Simulation summary

## V-Ru-Ir compound VRu2Ir (Imm2, orthorhombic)
r2SCAN results
energy above hull (E_hull): 36 meV atom⁻¹
cohesive energy: 6.38 eV per atom
DOS at the Fermi level: 0.87 per eV per atom
bare electronic specific heat coefficient γ: 8.24 mJ/(mol K²)
volumetric mass density: 13.64 g cm⁻³
heat of formation with spin-orbit effects included: -0.282 eV per atom

## Hf3AlN (Cmcm)
r2SCAN results
mass-specific heat capacity at room temperature: 0.194 J/g·K
electronic part of the specific heat: 1.5 J/(mol K)

## neptunium iron cobalt phosphide (NpFeCoP2) (I-4m2, tetragonal)
r2SCAN results
energy above hull (E_hull): 0.0 meV atom⁻¹
cohesive energy: 4.96 eV per atom
DOS at the Fermi level: 0.33 per eV per atom
bare electronic specific heat coefficient γ: 3.95 mJ/(mol K²)
volumetric mass density: 9.36 g cm⁻³
heat of formation with spin-orbit effects included: -0.830 eV per atom

## Y3Pd2Zn4 (C2/m)
r2SCAN results
energy above hull (E_hull): 44 meV atom⁻¹
cohesive energy: 3.56 eV per atom
DOS at the Fermi level: 0.66 per eV per atom
bare electronic specific heat coefficient γ: 13.95 mJ/(mol K²)
volumetric mass density: 6.89 g cm⁻³

## Sr-Pt-Ag-Al compound Sr2PtAgAl4 (Amm2, orthorhombic)
r2SCAN results
energy above hull (E_hull): 39 meV atom⁻¹
cohesive energy: 3.88 eV per atom
DOS at the Fermi level: 0.43 per eV per atom
bare electronic specific heat coefficient γ: 8.00 mJ/(mol K²)
volumetric mass density: 5.30 g cm⁻³
heat of formation with spin-orbit effects included: -0.569 eV per atom

## Mg-Pd-Au compound Mg2PdAu5 (Pbam, orthorhombic)
r2SCAN results
energy above hull (E_hull): 14 meV atom⁻¹
cohesive energy: 3.54 eV per atom
DOS at the Fermi level: 0.33 per eV per atom
bare electronic specific heat coefficient γ: 6.24 mJ/(mol K²)
volumetric mass density: 14.07 g cm⁻³
heat of formation with spin-orbit effects included: -0.469 eV per atom

## Fe-Pt-Al compound FePtAl2 (P4/mmm, tetragonal)
r2SCAN results
energy above hull (E_hull): 99 meV atom⁻¹
cohesive energy: 5.05 eV per atom
DOS at the Fermi level: 0.27 per eV per atom
bare electronic specific heat coefficient γ: 2.60 mJ/(mol K²)
volumetric mass density: 9.35 g cm⁻³
heat of formation with spin-orbit effects included: -0.651 eV per atom

## Sr-In compound Sr5In (C2/m, monoclinic)
r2SCAN results
energy above hull (E_hull): 44 meV atom⁻¹
cohesive energy: 2.08 eV per atom
DOS at the Fermi level: 0.71 per eV per atom
bare electronic specific heat coefficient γ: 10.02 mJ/(mol K²)
volumetric mass density: 3.15 g cm⁻³